Calculated properties

formula  symmetry  method  result
triclinic C22H28MnN6O10S2  P-1, no. 2  r2SCAN+rVV10  nearest neighbours (Mn–O) 2.19 Å
tetragonal InMg2Sr  P4/nmm, no. 129  r2SCAN meta-GGA  nearest neighbours (Mg–In) 2.97 Å; nearest neighbours (Sr–In) 3.41 Å